| Crystal | Space group | System | Method | Remark | Result | experiment |
|---|---|---|---|---|---|---|
| Y6BiAs4 | No. 63 | - | r2SCAN+rVV10 | - | theoretical energy gap including spin-orbit interaction 0.00 eV | - |
| InVMo2O8 | No. 164 | - | r2SCAN+U | - | distance to the convex hull 193 meV per atom; D_calc 3.96 g/cm^3 | - |
| non-crystalline O-Al-Si (25 at.% Al and 12.5 at.% Si, balance O) | - | Ge_Al, mean across sites | HSE06 hybrid DFT | this method missed its lab check; a learned potential made the glass; HSE06 spreads holes too much in silica; only 3 of 6 sites gave a value | vertical CTL (+1 → 0) vs. VBM 5.59 eV; vertical transition level (+1 → 0), depth below the conduction band minimum 0.08 eV | - |
| HfZr2N4 | No. 227 | (310) surface plane | r2SCAN meta-GGA | - | surface energy per unit area 1.97 J m⁻² | - |
| AuCl (gold(I) chloride) | No. 141 | excess electron self-trapped as a small polaron | r2SCAN+rVV10 | no self-trapped carrier was found | polaron self-trapping energy 0.00 eV | - |
| CuInTeS | No. 9 | valence-band holes | r2SCAN + SOC | The undoped crystal's own electrons and holes change the coefficient by 10 μV/K or more up to 10¹⁸ per cm³ at 600 K and up to 10¹⁹ at 900 K, and the second set's often at heavier doping and lower temperature too. Those values, of which some even have their sign reversed, hang on the gap, and on giving electrons and holes the same relaxation time. r2SCAN usually makes a gap too narrow. HSE06 gives these bands a gap of 1.00 eV | Seebeck coefficient S at T = 300 K and doping concentration 1e+18 cm⁻³ 498 uV/K; Seebeck coefficient S at T = 300 K and doping concentration 1e+19 cm⁻³ 308 uV/K; Seebeck coefficient S at T = 300 K and doping concentration 1e+20 cm⁻³ 154 uV/K; Seebeck coefficient S at T = 300 K and doping concentration 1e+21 cm⁻³ 65 uV/K | - |
| Rb3SmTb2S6 | No. 12 | - | r2SCAN+rVV10 shifted to the HSE06 gap | - | long-wavelength limit of the optical refractive index n∞ 2.16; ion-clamped dielectric constant 4.65; n(589 nm) 2.26; long-wavelength birefringence 0.094; refractive-index anisotropy at 589 nm 0.119; Abbe number (νd) 15 | - |
| 2H-tungsten disulfide | - | Ti_W | HSE06 hybrid DFT | shallow levels aren't counted | highest stable charge state 0 e; most negative stable charge state -2 e | - |
| Cs2KNb3O9 | No. 156 | - | DFT (PBEsol) | - | ε(0) 18.0 | - |
| VPtGa | No. 63 | - | r2SCAN meta-GGA | - | electronic density of states near the Fermi level (within about 0.4 eV) 0.603 states/eV per atom; largest local spin magnetic moment μ_spin 1.774 Bohr magnetons | - |
| cinnabar-type mercury selenide | - | - | r2SCAN meta-GGA | - | theoretical minimum vertical gap between the valence and conduction bands 1.37 eV | HgSe (F-43m): band gap 0.0 eV (zero-gap material) |
| C13H28N2O13 | No. 1 | - | r2SCAN+rVV10 | - | pressure coefficient of the band gap dE_g/dP -7.3 meV/GPa; theoretical volumetric deformation potential of the energy gap 0.15 eV; theoretical logarithmic volume derivative of the minimum direct bandgap -0.98 eV; B 21.1 GPa | - |
| zircon-type hafnium silicate | - | P_Si-B_Si associate | HSE06 hybrid DFT | some electrons of B_Si–P_Si(-4) may be the host's own; B_Si–P_Si(-4) may not be converged; some electrons of P_Si(-5) may be the host's own; P_Si(-5) may not be converged | Eb (Fermi level at the conduction band minimum, energy cost of separating the pair) -1.24 eV | - |
| tetragonal Cu2HgSiTe4(001) on top of orthorhombic Sc2S3(001) | - | - | r2SCAN+rVV10 with HSE06 band edges | - | VBO (Cu2HgSiTe4 relative to Sc2S3) 1.04 eV; CBO (Cu2HgSiTe4 relative to Sc2S3) -0.20 eV | - |
| Pd6Pt2Au3 | No. 2 | - | r2SCAN meta-GGA | - | Pd-site μ_spin magnitude (incl. SOC) 0.09 Bohr magnetons; Pt-site μ_spin magnitude (incl. SOC) 0.13 Bohr magnetons; spin contribution to the total magnetic moment with SOC 0.81 μB per formula unit | - |
| Mg2AlGe2P5 | No. 82 | - | the study of doping limits (r2SCAN, against HSE06's band edges) | - | n-type doping limit below the conduction band minimum 0.78 eV; Fermi-level limit for hole doping, measured upward from the top of the valence band 0.92 eV; lower of the two doping limits, each measured into the gap from its band edge 0.78 eV | - |
| FrK2As | No. 164 | - | r2SCAN meta-GGA | - | net magnetization 0.00 μB per atom | - |
| Ta2CrMn2Co | No. 12 | - | PBEsol+SOC | - | electronic density of states near the Fermi level (within about 0.2 eV) 1.308 states/eV per atom | - |
| ThOs4P12 | Im-3 | - | r2SCAN meta-GGA | - | distance to the convex hull 0.0 meV per atom; E_coh 5.38 eV per atom; D_calc 8.52 g/cm^3; formation enthalpy with spin-orbit coupling -0.720 eV per atom | - |
| Pb(SH)Br | No. 12 | - | r2SCAN+rVV10 | - | distance to the convex hull 7 meV per atom; E_coh 3.12 eV per atom; D_calc 5.68 g/cm^3; formation enthalpy with spin-orbit coupling -0.559 eV per atom | - |
| Sr2LaFe3O9 | No. 164 | +1% (0001) biaxial strain, out-of-plane dimension fixed | DFT (PBEsol) | - | electronic density of states near the Fermi level (within about 0.4 eV) 0.330 states/eV per atom; spin polarization around the Fermi energy -49.25 %; largest local spin magnetic moment μ_spin 2.732 Bohr magnetons; strain energy 2.613 meV per atom; average in-plane stress (tensile positive) 4.114 GPa | unstrained Sr2LaFe3O9 (phase not stated): ordered moment 2.8 μB (for Fe, Fe5+ site, charge-ordered state, approximate, neutron diffraction) |
| Zr4AuGe | No. 124 | - | r2SCAN meta-GGA | - | shear modulus G 49.5 GPa; elastic modulus 131 GPa; Poisson's ratio ν 0.32; D_calc 8.50 g/cm^3; B 122 GPa; universal anisotropy index A^U 0.61 | - |
| BiInS2 | P2 | - | r2SCAN+rVV10 | - | Drude plasma frequency 3.36 eV; RMS Fermi velocity 9.16 ×10⁵ m/s; product of resistivity and mean free path 41.3 ×10⁻¹⁶ Ω m²; minimum unscreened plasma frequency 0.67 eV; highest plasma frequency ωp in any direction 5.28 eV; resistivity × MFP along the best axis 17.8 ×10⁻¹⁶ Ω m² | - |
| TiTa2B6 | No. 191 | - | r2SCAN meta-GGA | - | partial DOS of Ti 3d states at EF per eV and Ti atom 0.66; partial DOS of Ta 5d states at EF per eV and Ta atom 0.47; partial DOS of B 2p states at EF per eV and B atom 0.074 | - |
| Li2HCl | No. 166 | - | vdW-DF-cx | - | average volume per atom 13.3 Å3/atom | - |
| HfZr2TaN | P4/mmm | - | r2SCAN meta-GGA | - | reflectivity for light of wavelength 450 nm 49 %; reflectivity for light of wavelength 550 nm 55 %; reflectivity for light of wavelength 633 nm 56 %; reflectivity for light of wavelength 650 nm 56 % | - |
| Ba2PbF8 | Cm | - | r2SCAN meta-GGA | - | nearest-neighbour bond length d(Pb–F) 2.08 Å; nearest-neighbour bond length d(Ba–F) 2.62 Å | - |
| Ru2HfAl | Fm-3m | - | r2SCAN meta-GGA | - | ε′(633 nm) 14; imaginary dielectric function ε2(633 nm) 16 | - |
| YGaF6 | No. 225 | valence-band holes | HSE06 + SOC | - | Seebeck coefficient S at T = 300 K and doping concentration 1e+18 cm⁻³ 823 uV/K; Seebeck coefficient S at T = 300 K and doping concentration 1e+19 cm⁻³ 625 uV/K; Seebeck coefficient S at T = 300 K and doping concentration 1e+20 cm⁻³ 426 uV/K; Seebeck coefficient S at T = 300 K and doping concentration 1e+21 cm⁻³ 229 uV/K | - |
| Ga4SnO8 | No. 12 | - | Boltzmann equation in the hybrid HSE06 | - | off-diagonal share of the lattice thermal conductivity at 300 K in an HSE06 BTE calculation 2.73 %; κph anisotropy ratio (max/min, 300 K, HSE06-BTE) 2.35; smallest eigenvalue of the HSE06 κl tensor at 300 K 8.30 W/m-K; average fractional linewidth Γ/ω at T = 300 K from the HSE06 phonon BTE 1.42 %; average lattice thermal conductivity at 300 K from the Boltzmann transport equation (HSE06) 13.14 W/m-K | - |
| Ba2CaP2 | P21/c | - | r2SCAN+rVV10 | - | effective mass of holes in a direction inclined at 2° to [101] 3.0 m_e; b-axis hole effective mass 3.5 m_e; effective mass of holes in a direction inclined at 9° to [10−1] 3.6 m_e | - |
| BaIrGa6 | No. 123 | - | r2SCAN meta-GGA | - | elastic modulus c11 136 GPa; elastic modulus c12 43.0 GPa; elastic modulus c13 56.5 GPa; elastic modulus c33 125 GPa; elastic modulus c44 35.7 GPa; elastic modulus c66 35.7 GPa | - |